Computed values

| Crystal | expt. | Functional | Remark | Result |
|---|---|---|---|---|
| NiSi$_2$ (111)/1L MoS$_2$ contact | - | r2SCAN+rVV10 with HSE06 band edges | this method failed a lab check: a barrier's change between two contacts, against spectra | E$_c$ − E$_F$ at the interface 0.531 eV; E$_F$ − E$_v$ at the interface 1.547 eV |
| fcc Co (100) deposited on orthorhombic CaSO$_4$ (010) | - | r2SCAN+rVV10 with HSE06 band edges | this method failed a lab check: a barrier's change between two metals on one substrate | E$_c$ − E$_F$ at the interface 3.28 eV; E$_F$ − E$_v$ at the interface 4.94 eV |
| C49-TiSi2 on Cd2SeTe(001) | - | r2SCAN with HSE06 band edges | this method failed a lab check: a barrier's change between two contacts on one III–V crystal; this method failed a lab check: a barrier's change between two nitrides or other such compounds on Si or Ge | E$_c$ − E$_F$ at the interface -0.12 eV; E$_F$ − E$_v$ at the interface 1.21 eV |
| TaN (100)/1L arsenene contact | - | r2SCAN+rVV10 with HSE06 band edges | this method failed a lab check: a barrier's change between two contacts, against spectra | E$_c$ − E$_F$ at the interface 0.542 eV; E$_F$ − E$_v$ at the interface 1.563 eV |
| I4/mmm Pa(110) on P42/mnm MgF2(101) | - | r2SCAN+rVV10 with HSE06 band edges | this method failed a lab check: a barrier's change between two metals on one substrate | E$_c$ − E$_F$ at the interface 2.38 eV; E$_F$ − E$_v$ at the interface 7.25 eV |
| Zr–diamond (111) interface | Zr on C (diamond): Schottky barrier for holes = 0.9 eV (single crystal, (100) face, oxygen-terminated surface, UPS) | r2SCAN with HSE06 band edges | this method failed its lab check | E$_c$ − E$_F$ at the interface 4.06 eV; E$_F$ − E$_v$ at the interface 1.24 eV |
| β-Mo$_2$N (101) deposited on hexagonal CuAlO$_2$ (11$\bar{2}$0) | - | r2SCAN+rVV10 with HSE06 band edges | this method failed a lab check: a barrier's change between two metals on one substrate | E$_c$ − E$_F$ at the interface 1.59 eV; E$_F$ − E$_v$ at the interface 1.91 eV |
| Ir (111) bonded to BN (110) (zinc blende type) | - | r2SCAN+rVV10 with HSE06 band edges | - | E$_c$ − E$_F$ at the interface 3.31 eV |
| Ag (111) bonded to TiO$_2$ (001) (anatase type) | Ag on TiO2: Schottky barrier for electrons = 0.9 eV (approximate, after annealing in air at 250 C for 1 h, I-V) | r2SCAN+rVV10 with HSE06 band edges | - | E$_c$ − E$_F$ at the interface 0.142 eV |
| Pd (111) bonded to bixbyite-type Sc$_2$O$_3$ (110) | - | r2SCAN+rVV10 with HSE06 band edges | - | E$_c$ − E$_F$ at the interface 2.95 eV |
| LuB$_2$–β-Ga$_2$O$_3$ (100) interface | - | r2SCAN with HSE06 band edges | this method failed its lab check | E$_c$ − E$_F$ at the interface -0.05 eV; E$_F$ − E$_v$ at the interface 4.23 eV |
| tetragonal Sn (100) deposited on orthorhombic BaSiN$_2$ (010) | - | r2SCAN+rVV10 with HSE06 band edges | this method failed a lab check: a barrier's change between two metals on one substrate | E$_c$ − E$_F$ at the interface 3.67 eV; E$_F$ − E$_v$ at the interface 0.47 eV |
| Ta$_2$B–InGaAs$_2$ (001) interface | - | r2SCAN with HSE06 band edges | this method failed its lab check | E$_c$ − E$_F$ at the interface -0.02 eV; E$_F$ − E$_v$ at the interface 0.54 eV |
| ZrSi$_2$–InAlP$_2$ (110) interface | - | r2SCAN with HSE06 band edges | this method failed a lab check: a barrier's change between two contacts on one III–V crystal; this method failed a lab check: a barrier's change between two nitrides or other such compounds on Si or Ge | E$_c$ − E$_F$ at the interface 0.92 eV; E$_F$ − E$_v$ at the interface 1.31 eV |
| PtCoO2 on InP(001) | - | r2SCAN with HSE06 band edges | this method failed its lab check | E$_c$ − E$_F$ at the interface 0.37 eV; E$_F$ − E$_v$ at the interface 0.96 eV |
| YIn$_3$–ZnS (110) interface | - | r2SCAN with HSE06 band edges | this method failed its lab check | E$_c$ − E$_F$ at the interface 1.03 eV; E$_F$ − E$_v$ at the interface 2.33 eV |